Computed values

Compound & Space group & Method & Remark & Result \\
\hline
WNbVC$_{3}$ & I4mm & r²SCAN+SOC & - & unit cell volume (12 atoms) 123.6 Å³; volume per atom 10.30 Å³ \\
AlInN$_{2}$ & P3m1 & DFT-LDA & - & unit cell volume 50.19 Å³; number of formula units Z 1; volume per atom 12.55 Å³ \\
Nb2O5 & Pmmn & r2SCAN meta-GGA & - & unit cell volume (Z = 2) 196.1 Å³; volume per atom 14.01 Å³ \\
Sn$_{2}$CdZnO$_{6}$ & R32 & MACE-MPA-0 (machine-learned potential) & - & cell volume V (hexagonal axes) 370.1 Å³; number of formula units Z 3 \\
NbIr & P4/mmm & r2SCAN meta-GGA & - & unit cell volume 31.72 Å³; number of formula units Z 1 \\
PtSnS$_{4}$ & C2/m & DFT-LDA & - & unit cell volume 235.9 Å³; number of formula units Z 2 \\
AlGaSc$_{2}$O$_{6}$ & R3 & SevenNet-l3i5 (machine-learned potential) & - & conventional cell volume (hexagonal axes) 318.8 Å³; number of formula units Z 3; volume per atom 10.63 Å³ \\
NiMoP$_{2}$ & P6$_{3}$/mmc & DFT (PBE) & - & cell volume V 108.6 Å³; number of atoms in the cell 8; volume per atom 13.57 Å³ \\
In$_{2}$CuAgSe$_{2}$Te$_{2}$ & C2 & MACE-MPA-0 (machine-learned potential) & - & unit-cell volume 482.3 Å³; number of atoms in the cell 16 \\
V2SeS & P-6m2 & DFT (PBE) & - & conventional cell volume (4 atoms) 58.29 Å³ \\
SrGeTeO6 & P312 & r2SCAN meta-GGA & - & conventional cell volume (Z = 1) 121.5 Å³; volume per atom 13.50 Å³ \\
AgSrSi$_{3}$ & I4mm & r²SCAN+D3(BJ) & - & cell volume (10 atoms) 193.4 Å³ \\
ordered Ta$_{0.25}$Nb$_{0.75}$C & Pmm2 & DFT (PBE) & - & unit cell volume (8 atoms) 105.8 Å³; volume per atom 13.23 Å³ \\
NiCo$_{2}$Hf$_{3}$Si$_{3}$ & P3m1 & r²SCAN+rVV10 & - & unit cell volume (Z = 1) 144.0 Å³ \\
half-Heusler HfNiSn & F-43m & DFT (PBE) & - & unit-cell volume (12 atoms) 229.0 Å³; volume per atom 19.09 Å³ \\
ZnCsP & P$\bar{6}$m2 & r²SCAN+D3(BJ)+SOC & - & unit-cell volume (3 atoms) 83.03 Å³; volume per atom 27.68 Å³ \\
Pt$_{4}$NiPd$_{4}$ & I4/mmm & HISS & doubtful & volume of the unit cell 265.5 Å³; number of formula units Z 2 \\
V$_{6}$RuGaCu$_{5}$O$_{23}$ & P2$_{1}$ & r²SCAN+U+rVV10 & - & cell volume 805.7 Å³; number of formula units Z 2 \\
Sr2YNbO6 & Pn-3 & r2SCAN meta-GGA & - & cell volume 569.6 Å³; number of atoms in the cell 40; volume per atom 14.24 Å³ \\
ZnMg$_{2}$O$_{3}$ & Cmc2$_{1}$ & HSE06 hybrid DFT & - & cell volume V 284.4 Å³; number of atoms in the cell 24; volume per atom 11.85 Å³ \\
Al$_{3}$Ni$_{4}$W & I4/mmm & HSE06 hybrid DFT & - & unit cell volume 196.8 Å³; number of atoms in the cell 16; volume per atom 12.30 Å³ \\
Y$_{5}$Si$_{2}$Sb$_{2}$ & Cmce & r2SCAN meta-GGA & - & volume of the conventional unit cell (Z = 4) 940.3 Å³ \\
CaH$_{2}$O$_{2}$ & P$\bar{3}$m1 & r²SCAN+D3(BJ) & - & unit cell volume 52.44 Å³; number of atoms in the cell 5 \\
YIn & P4/mmm & r2SCAN meta-GGA & - & volume of the unit cell 52.72 Å³; number of atoms in the cell 2; volume per atom 26.36 Å³ \\
boron oxyfluoride (BOF) & Pca2$_{1}$ & r2SCAN meta-GGA & - & unit cell volume 114.7 Å³; number of atoms in the cell 12; volume per atom 9.560 Å³ \\
B1 hafnium mononitride & - & revTPSS & - & volume of the conventional unit cell (8 atoms) 91.78 Å³; volume per atom 11.47 Å³ \\
ordered Sn$_{0.25}$Ge$_{0.75}$ & P$\bar{4}$m2 & SevenNet-l3i5 (machine-learned potential) & - & cell volume V 105.3 Å³; number of atoms in the cell 4 \\
Al4B4Sb5As3 & P3m1 & MACE-MPA-0 (machine-learned potential) & - & conventional cell volume (16 atoms) 347.9 Å³ \\
V$_{3}$Ti$_{4}$N$_{7}$ & C2/m & PET-OMAD-S (machine-learned potential) & - & volume of the unit cell 250.2 Å³; number of atoms in the cell 28 \\
L11 PtCo & - & DFT (PBEsol) & - & unit cell volume (hexagonal axes) 78.22 Å³; number of formula units Z 3 \\
W$_{3}$NbSe$_{7}$Te & P3m1 & r²SCAN+D3(BJ) & - & volume of the conventional unit cell 257.4 Å³; number of atoms in the cell 12 \\
SnHgLi$_{2}$S$_{2}$Se$_{2}$ & Fmm2 & revTPSS & - & unit cell volume (Z = 4) 789.4 Å³; volume per atom 24.67 Å³ \\